Crystal & Symmetry & Theory & Result \\
\hline
Rb₃KAu₆S₅ & P31m & r2SCAN+rVV10 & density-of-states mass of conduction electrons 1.0 m_0; conduction band effective density of states Nc at 300 K 2.5e+19 cm^-3; CB1–CB2 separation 0.67 eV; effective mass (holes) 3.2 m_0; hole density-of-states effective mass 5.1 m_0; effective density of states in the valence band at 300 K 2.9e+20 cm^-3 \\
Na₄MnGe₂Se₆ & C2 & DFT (r2SCAN) & density-of-states mass of conduction electrons 1.4 m_0; conduction band effective density of states Nc at 300 K 4.1e+19 cm^-3; separation between the lowest conduction band and the next one of the same spin 0.26 eV; effective mass (holes) 5.8 m_0; hole density-of-states effective mass 6.4 m_0; effective density of states in the valence band at 300 K 4.1e+20 cm^-3 \\
KNaS3 & Cmc21 & r2SCAN+rVV10 & density-of-states mass of conduction electrons 1.1 m_0; conduction band effective density of states Nc at 300 K 3.1e+19 cm^-3; CB1–CB2 separation 1.05 eV; effective mass (holes) 4.6 m_0; hole density-of-states effective mass 6.3 m_0; effective density of states in the valence band at 300 K 4e+20 cm^-3 \\
CsRb2KV2O7 & C2/m & DFT (r2SCAN) & density-of-states mass of conduction electrons 4.3 m_0; conduction band effective density of states Nc at 300 K 2.3e+20 cm^-3; CB1–CB2 separation 0.00 eV; effective mass (holes) 8.5 m_0; hole density-of-states effective mass 6.1 m_0; effective density of states in the valence band at 300 K 3.8e+20 cm^-3 \\
BiB4O6(OH)3 & P-1 & r2SCAN+rVV10 & density-of-states mass of conduction electrons 1.5 m_0; conduction band effective density of states Nc at 300 K 4.5e+19 cm^-3; CB1–CB2 separation 0.21 eV; effective mass (holes) 3.8 m_0; hole density-of-states effective mass 5.7 m_0; effective density of states in the valence band at 300 K 3.4e+20 cm^-3 \\
Ba₂Sr₂P₂O & I4/mmm & r2SCAN+rVV10 & density-of-states mass of conduction electrons 0.34 m_0; conduction band effective density of states Nc at 300 K 5e+18 cm^-3; CB1–CB2 separation 1.40 eV; effective mass (holes) 0.42 m_0; hole density-of-states effective mass 0.91 m_0; effective density of states in the valence band at 300 K 2.2e+19 cm^-3 \\
Al₂Ge₂O₇ & C2/c & DFT (r2SCAN) & density-of-states mass of conduction electrons 0.41 m_0; conduction band effective density of states Nc at 300 K 6.5e+18 cm^-3; CB1–CB2 separation 1.86 eV; effective mass (holes) 5.4 m_0; hole density-of-states effective mass 6.8 m_0; effective density of states in the valence band at 300 K 4.5e+20 cm^-3 \\
Ba7Sr5W4N16 & P21 & DFT (r2SCAN) & density-of-states mass of conduction electrons 1.7 m_0; conduction band effective density of states Nc at 300 K 5.5e+19 cm^-3; CB1–CB2 separation 0.07 eV; effective mass (holes) 6.8 m_0; hole density-of-states effective mass 6.3 m_0; effective density of states in the valence band at 300 K 3.9e+20 cm^-3 \\
C₂₂H₁₆Cl₄CuS₁₈ & P1̄ & r2SCAN+rVV10 & density-of-states mass of conduction electrons 8.0 m_0; conduction band effective density of states Nc at 300 K 5.7e+20 cm^-3; separation between the lowest conduction band and the next one of the same spin 0.35 eV; exchange splitting between the conduction band minima of the two spin channels 0.01 eV; effective mass (holes) 14 m_0; hole density-of-states effective mass 8.4 m_0 \\
Fr₅AgSb₂ & R3̄m & r2SCAN+rVV10 & density-of-states mass of conduction electrons 0.15 m_0; conduction band effective density of states Nc at 300 K 1.5e+18 cm^-3; CB1–CB2 separation 1.01 eV; effective mass (holes) 0.83 m_0; hole density-of-states effective mass 1.7 m_0; effective density of states in the valence band at 300 K 5.6e+19 cm^-3 \\
Ni(BF₄)F & C2/c & r2SCAN+U & density-of-states mass of conduction electrons 30 m_0; conduction band effective density of states Nc at 300 K 4.2e+21 cm^-3; separation between the lowest conduction band and the next one of the same spin 0.38 eV; effective mass (holes) 4.3 m_0; hole density-of-states effective mass 16 m_0; effective density of states in the valence band at 300 K 1.6e+21 cm^-3 \\
Li₄BiNiO₆ & C2 & r2SCAN+U & density-of-states mass of conduction electrons 5.4 m_0; conduction band effective density of states Nc at 300 K 3.2e+20 cm^-3; separation between the lowest conduction band and the next one of the same spin 1.29 eV; effective mass (holes) 4.5 m_0; hole density-of-states effective mass 4.4 m_0; effective density of states in the valence band at 300 K 2.3e+20 cm^-3 \\